[DFT-r2SCAN] hafnium chromium boride Hf2CrB6 (space group P6/mmm, hexagonal): local magnetic moment on Cr = 2.33 Bohr magnetons
[HSE06+SOC] lithium yttrium tungsten oxide LiYW2O8 (space group P2/c, monoclinic), n-type carriers (remark: The electrons are so heavy that they may hop rather than move in bands, which the calculation assumes): thermoelectric power (TEP) at 900 K with doping of 1e+18 per cubic centimetre = -806 uV/K, thermoelectric power (TEP) at 900 K with doping of 1e+19 per cubic centimetre = -608 uV/K, thermoelectric power (TEP) at 900 K with doping of 1e+20 per cubic centimetre = -409 uV/K, thermoelectric power (TEP) at 900 K with doping of 1e+21 per cubic centimetre = -210 uV/K
[r²SCAN+SOC] Y2FePdC (space group P4/mmm): orbital moment of Pd for c-axis magnetisation = 0.009 Bohr magnetons, orbital magnetic moment of palladium with spins along the a axis = 0.007 Bohr magnetons
[r²SCAN+SOC] CdZn3Te4 (space group P-43m), electrons: maximum PF/τ at 600 K with a Seebeck coefficient of at least 100 μV/K in magnitude = 3.5 ×10¹⁰ W/(m K² s)
[DFT-r2SCAN] LaAuGaAl2 intermetallic (space group Imm2, orthorhombic): main component Vzz of the EFG tensor at La = 6.93 ×10²¹ V/m², EFG asymmetry (La) = 0.06, absolute value of eQV_zz/h at the lanthanum nucleus = 34.5 MHz, highest NQR transition frequency for La = 7.40 MHz, main component Vzz of the EFG tensor at Ga = -5.25 ×10²¹ V/m², EFG asymmetry (Ga) = 0.86
[r²SCAN+rVV10] hexagonal BeO(10-10)/rutile IrO2(101) interface (remark: this method missed its lab check): film's static dielectric constant along the surface normal = 6.70
[r²SCAN+rVV10] rhombohedral RbSmO2(10-14)/tetragonal CuGaSe2(110) interface: W_sep = 0.660 J m⁻², shortest interfacial contact distance = 1.81 Å, interface dipole barrier = -2.02 eV
[DFT-HSE06] GaAl3AsSb3 (space group R3m): calculated Eg^dir = 0.863 eV
[DFT-r2SCAN] Lu3Os2Ga9 (space group Immm), (123) surface: work function Φ = 4.21 eV
[r²SCAN+U+rVV10 shifted to the HSE06 gap] V2O3F3 (space group Cm): RI (long-wavelength limit) = 2.02, high-frequency dielectric constant ε∞ = 4.09, real refractive index (589 nm) = 2.09, Δn(λ → ∞) = 0.192, birefringence at 589 nm = 0.230, Abbe no. = 19
[DFT-r2SCAN] chalcopyrite LiAlTe2: V/N = 30.2 Å³/atom
[DFT-HSE06] magnesium cadmium sulfide Mg5CdS6 (space group C2/m, monoclinic), Cd monovacancy (V_Cd): (+2/-2) transition level above the valence band = 0.61 eV, (+2/-2) transition level below the conduction band = 2.46 eV